* Zn2GeSiN4 (I-42m), T/K = 300: DFT-r2SCAN cubic forces at classical thermal displacements percent of harmonic 13, four phonon percent of heat carrying phonons scattering 3, tunnelling percent of conductivity 0.00
* Sc2ZnAl3 (R-3m): DFT-r2SCAN bulk modulus 94 GPa
* TaVPt6 (P4/mmm): DFT-r2SCAN largest atomic moment 1.54 μB, magnetisation 0.00 T, size of the spin polarisation at Fermi level 0.00 %, lead of parallel spins over the best other order -21 meV per magnetic atom
* Zn3Cd5S8 (Pm): SevenNet-l3i5 (machine-learned potential) shear modulus (Hill average) 18.68 GPa, Young's modulus (Hill average) 50.71 GPa, highest zone-centre vibration of the computed cell 297.7 cm⁻¹, energy of mixing from CdS and ZnS in the R3m structure 13.70 meV/atom, Poisson's ratio (Hill average) 0.357, longitudinal speed of sound in a polycrystal 4.359 km/s
* Ca2Mg5Pt3 (Cmc21): DFT-r2SCAN plasma frequency 3.63 eV, rms Fermi velocity 4.92 ×10⁵ m/s, resistivity times mean free path 19.9 ×10⁻¹⁶ Ω m², lowest plasma frequency 3.32 eV, highest plasma frequency 3.94 eV, resistivity times mean free path along best axis 17.2 ×10⁻¹⁶ Ω m²
* NiHfTeO6 (P-31c): r2SCAN+U Curie Weiss temperature -16 K
* purple gold (AuAl2), uniaxial strain ∥ [110]: -1%: MACE-MPA-0 (machine-learned potential) energy relative to the unstrained cell 0.752 meV/atom, uniaxial stress, positive in tension -1.281 GPa
* BaAgRhF6 (P312): DFT-r2SCAN energy above hull 59 meV/atom, cohesive energy 4.20 eV/atom, density 4.87 g/cm³
* Nb2Te (P4/nmm), (001) face, terminated by Te over Nb: r2SCAN+rVV10 work function 3.92 eV
* AlAsS4 (I222): r2SCAN with spin–orbit coupling valence spin splitting 3 meV, conduction spin splitting 0.00 meV
* GeSi4C2 (Cm), Al substituting for Si (site 5 of 8), 1 in 24: DFT-HSE06 substitution energy 0.79 eV
* Sr2ZnS3 (Pnma), Sr_Zn center, defect formation energy minimized over growth conditions: r2SCAN with HSE06 band edges formation energy with Fermi level in mid gap 2.16 eV
* ScAg5Si (P4/mmm): MACE-MPA-0 (machine-learned potential) lowest optical phonon at the zone centre (negative if imaginary) 69.09 cm⁻¹
* Sr2MgPt4Sb3 (P-4m2): DFT-r2SCAN formation energy -0.91 eV/atom
* WCl6 (R-3): PBE+U formation energy -0.92 eV/atom; vs experiment: formation enthalpy -602.5 kJ/mol, or -0.8921 eV/atom (298 K)
* MnIn2TeO8 (Cmmm): r2SCAN+U electrons per atom (filled shells, Mn 3d) 4.7, band centre from the valence band top (filled shells, Mn 3d) -4.02 eV, electrons per atom (filled shells, In 5s) 0.5, band centre from the valence band top (filled shells, In 5s) -5.24 eV, electrons per atom (filled shells, In 5p) 0.7, band centre from the valence band top (filled shells, In 5p) -3.71 eV